Simulation summary

r2SCAN+rVV10 run on triclinic Li2HgGa2I6 (P-1) finished: volume of the conventional unit cell (Z = 1) = 387.4 Å³
r2SCAN+rVV10 run on cubic BaSrCrTaO6 (F-43m) finished: unit cell volume = 502.8 Å³, number of atoms in the cell = 40
r2SCAN run on trigonal Mo5Ga (P-3m1) finished: unit cell volume (Z = 1) = 92.46 Å³
PBEsol run on Hg2Cd4SeTe5 (P3m1) finished: volume of the unit cell = 400.4 Å³, number of atoms in the cell = 12, volume per atom = 33.36 Å³
r2SCAN run on tetragonal Ba2LuO3(O2) (P4/mmm) finished: unit cell volume = 150.6 Å³, number of atoms in the cell = 8
optB86b-vdW run on monoclinic BiSbSeTe2 (P2/m) finished: volume of the unit cell (Z = 2) = 317.7 Å³
r2SCAN run on ScCuOS (P4/nmm) finished: cell volume = 108.6 Å³, number of formula units Z = 2
r2SCAN run on Na3Co2SiO6 (C2/m) finished: cell volume V (24 atoms) = 235.0 Å³
r2SCAN+D3(BJ) run on Zr2SiAsTe2 (P-4m2) finished: volume of the conventional unit cell = 137.8 Å³, number of formula units Z = 1
PBEsol run on cubic BN finished: unit cell volume (8 atoms) = 46.95 Å³, volume per atom = 5.869 Å³
HSE06 run on monoclinic ordered Cu2Al0.5In0.5S3 (Cm) finished: unit cell volume (24 atoms) = 462.0 Å³, volume per atom = 19.25 Å³
MACE-MPA-0 (machine-learned potential) run on monoclinic ZrSiO4 (P2) finished: unit cell volume = 310.1 Å³, number of atoms in the cell = 18
PET-OMAD-S (machine-learned potential) run on V2CP MAX phase (P63/mmc) finished: conventional cell volume = 86.23 Å³, number of atoms in the cell = 8
PBE run on cubic TiWTaAl (F-43m) finished: conventional cell volume = 262.7 Å³, number of formula units Z = 4
PBEsol run on trigonal Mg4SnZnO6 (P-3m1) finished: cell volume (Z = 1) = 124.4 Å³, volume per atom = 10.37 Å³
PBE run on monoclinic Y2HfSiO7 (Cm) finished: unit cell volume = 325.9 Å³, number of formula units Z = 2
HSE06 run on cubic LiTiIrSi (F-43m) finished: unit-cell volume = 208.6 Å³, number of atoms in the cell = 16
r2SCAN run on NaSi2N3 (Cmc21) finished: unit cell volume (24 atoms) = 253.0 Å³
HSE06 run on CsBeCl3 (C2/m) finished: conventional cell volume = 603.0 Å³, number of atoms in the cell = 20
PET-OMat-S (machine-learned potential) run on tetragonal ordered In0.5Ga0.5N (P-4m2) finished: conventional cell volume = 55.25 Å³, number of atoms in the cell = 4
rigid-ion Morse (force field) run on tetragonal TiSnO4 (I41md) finished: cell volume = 269.4 Å³, number of atoms in the cell = 24, volume per atom = 11.23 Å³
PBEsol run on Pt3Si (C2/m) finished: cell volume V = 233.6 Å³, number of atoms in the cell = 16
revTPSS run on alpha-Cr finished: volume of the unit cell = 23.04 Å³, number of atoms in the cell = 2, volume per atom = 11.52 Å³
PBEsol run on tetragonal Zr4CoGa (P4/mcc) finished: unit cell volume (12 atoms) = 225.5 Å³
PBEsol run on NiS (P42/mmc) finished: unit-cell volume = 61.12 Å³, number of formula units Z = 2
PBEsol run on monoclinic Hg3In3As2PSe3 (Cm) finished: unit-cell volume = 670.7 Å³, number of atoms in the cell = 24
r2SCAN run on cubic NbCd3 (Pm-3m) finished: unit cell volume = 77.95 Å³, number of atoms in the cell = 4
r2SCAN run on beta-CuCNS (P63mc) finished: cell volume V = 135.5 Å³, number of formula units Z = 2
r2SCAN run on orthorhombic ordered Ta0.5Nb0.5NiB (Amm2) finished: cell volume (12 atoms) = 132.4 Å³
PBEsol run on CsMg4SbAs2 (P4/mmm) finished: volume of the unit cell (Z = 1) = 225.8 Å³
r2SCAN+D4 run on P4O6 (Cmcm) finished: unit-cell volume = 658.4 Å³, number of atoms in the cell = 40
SevenNet-0 (machine-learned potential) run on monoclinic Ba2CaNbO6 (C2/m) finished: unit-cell volume = 318.9 Å³, number of formula units Z = 2